epsilon-iron carbide
functional: r2SCAN
a: 4.665 Å
c-axis length: 4.321 Å
measured: a = 4.77, c = 4.35 Å (ε)

Mg2Rh12P7 (P-6)
functional: r2SCAN
ratio of absorption cross-section to particle volume for a small sphere suspended in water at wavelengths of 400 to 700 nm: 12 μm²/μm³
ratio of absorption cross-section to particle volume for a small sphere suspended in water at wavelengths of 700 to 1350 nm: 5.0 μm²/μm³

Ag2HgGeTe3S (Cm), (001) surface
functional: r²SCAN+rVV10
remark: may be polar
surface formation energy: 0.7 J/m^2

orthorhombic Mg-Y-Al-In compound Mg3Y6Al2In (#71), sheared by +4.5% between the [010] and [001] axes
functional: r2SCAN
near-Fermi-level density of states (DOS, window half-width ≈ 0.4 eV): 0.580 states/eV per atom
E_strained − E_unstrained: 9.982 meV per atom
τ_shear: 2.777 GPa